Calculated properties

Task: estimate the DFT (PBEsol) result for MnPtPdNi [Pmmm, orthorhombic].
Answer: unit-cell volume 52.91 Å³ and number of formula units Z 1

Q: What does MACE-MPA-0 (machine-learned potential) give for In2NAs [P-4m2, tetragonal]?
A: The volume of the conventional unit cell is 87.29 Å³ and the number of atoms in the cell is 4.

Q: What does PET-OMat-S (machine-learned potential) give for Pd (palladium) [Im-3m, cubic]?
A: The conventional cell volume is 30.79 Å³ and the number of atoms in the cell is 2.

Q: What does DFT (r2SCAN) give for Sc2TeSe [R3m]?
A: The volume of the conventional unit cell (hexagonal axes) is 272.0 Å³ and the number of formula units Z is 3.

Task: estimate the DFT (r2SCAN) result for Zr3N4 [R-3m].
Answer: unit cell volume (hexagonal axes, 21 atoms) 258.8 Å³

Task: estimate the revPBE+D3 result for CsHoZnTe3 [Cmcm, orthorhombic].
Answer: conventional cell volume 828.7 Å³ and number of atoms in the cell 24

Task: estimate the DFT (r2SCAN) result for Y2Ni3Rh [R-3m, rhombohedral].
Answer: unit-cell volume (hexagonal axes) 282.6 Å³, number of formula units Z 3 and volume per atom 15.70 Å³

Q: What does DFT (r2SCAN) give for RbNpTaO6 [Imma, orthorhombic]?
A: The cell volume V (Z = 4) is 613.8 Å³ and the volume per atom is 17.05 Å³.

Task: estimate the MEAM (force field) result for MnFeCo2 [P2/m].
Answer: volume of the conventional unit cell 45.55 Å³ and number of atoms in the cell 4

Task: estimate the DFT (PBEsol) result for MgCd2HgTe4 [P2/m, monoclinic].
Answer: unit cell volume 215.0 Å³ and number of formula units Z 1

Q: What does SevenNet-l3i5 (machine-learned potential) give for CdHgZnTe3 [Imm2, orthorhombic]?
A: The cell volume is 410.1 Å³ and the number of formula units Z is 2.

Task: estimate the r²SCAN+D4 result for P5N5Cl10 [P1, triclinic].
Answer: unit cell volume 483.6 Å³ and number of atoms in the cell 20

Q: What does PET-MAD-S 1.6 (machine-learned potential) give for TaZrTi2Si8 [Amm2, orthorhombic]?
A: The unit cell volume is 356.4 Å³ and the number of formula units Z is 2.

Q: What does DFT (PBEsol) give for TiCr3Al2 [P4/mmm, tetragonal]?
A: The unit cell volume is 82.15 Å³ and the number of atoms in the cell is 6.

Q: What does DFT (PBEsol) give for Mg2RhAl [F-43m, cubic]?
A: The cell volume V (Z = 4) is 251.5 Å³.

Q: What does MACE-MPA-0 (machine-learned potential) give for MnNiTe2 [P-3m1]?
A: The unit-cell volume (Z = 1) is 83.21 Å³.

Q: What does DFT (r2SCAN) give for TlGeCl3 [R3c]?
A: The cell volume (hexagonal axes) is 916.5 Å³, the number of formula units Z is 6 and the volume per atom is 30.55 Å³.

Task: estimate the DFT (r2SCAN) result for ZnFeGaO4 [Imma].
Answer: cell volume (28 atoms) 294.3 Å³ and volume per atom 10.51 Å³

Q: What does revPBE give for BaSb2O6 (barium metaantimonate) [P-31m, trigonal]?
A: The cell volume (9 atoms) is 151.1 Å³.

Task: estimate the DFT (r2SCAN) result for AlTa3 [Immm, orthorhombic].
Answer: unit cell volume 140.9 Å³, number of atoms in the cell 8 and volume per atom 17.62 Å³

Task: estimate the DFT (r2SCAN) result for HfZr2Ni [Cmcm, orthorhombic].
Answer: conventional cell volume 314.1 Å³ and number of formula units Z 4

Q: What does rigid-ion Morse (force field) give for MgZn3Si2O8 [Cm, monoclinic]?
A: The cell volume is 252.5 Å³ and the number of formula units Z is 2.

Task: estimate the DFT (PBEsol) result for LiPb [Fdd2, orthorhombic].
Answer: volume of the unit cell (32 atoms) 734.8 Å³ and volume per atom 22.96 Å³

Task: estimate the MACE-MPA-0 (machine-learned potential) result for orthorhombic tridymite (silicon(IV) oxide) [C2221, orthorhombic].
Answer: volume of the conventional unit cell 379.3 Å³ and number of formula units Z 8

Q: What does r²SCAN+rVV10 give for BaMgSn2Se6 [P212121, orthorhombic]?
A: The unit cell volume is 1121 Å³ and the number of formula units Z is 4.

Q: What does DFT (r2SCAN) give for NiAg2In [I4/mmm, tetragonal]?
A: The unit cell volume (8 atoms) is 130.7 Å³.

Task: estimate the mBEEF result for Mg3SSeTe [Cm, monoclinic].
Answer: unit cell volume 325.2 Å³ and number of formula units Z 2

Q: What does DFT (r2SCAN) give for Sr2Pd2Sb [C2/c, monoclinic]?
A: The volume of the unit cell is 502.4 Å³ and the number of formula units Z is 4.

Q: What does HSEsol give for HfVO4 [P2/c, monoclinic]?
A: The unit cell volume is 119.9 Å³, the number of atoms in the cell is 12 and the volume per atom is 9.990 Å³.

Q: What does r²SCAN+rVV10 give for Lu5Bi3S12 [P21/m, monoclinic]?
A: The unit cell volume is 997.6 Å³, the number of formula units Z is 2 and the volume per atom is 24.94 Å³.

Q: What does EAM (force field) give for CoNi4Al5 [P3m1, trigonal] (remark: doubtful: it relaxed to a cell whose proportions differ from the given one's by over 8%)?
A: The volume of the unit cell (10 atoms) is 136.8 Å³.

Q: What does DFT (r2SCAN) give for SrCaHf2O6 [Imm2, orthorhombic]?
A: The volume of the conventional unit cell is 265.4 Å³ and the number of formula units Z is 2.